DFT results

r2SCAN run on LaYCoCu (Amm2) finished: C44 = 19.1 GPa, C55 = 25.2 GPa, C66 = 24.0 GPa